According to DFT (r2SCAN), AgAlSe2 (silver aluminum selenide) (space group P3m1) has a theoretical electronic band gap E_g in the nonpolar reference state of 1.35 eV.

At the DFT (r2SCAN) level, Sr2ZnRuO5 (space group Cmc21) shows a theoretical electronic band gap E_g in the nonpolar reference state of 0.84 eV.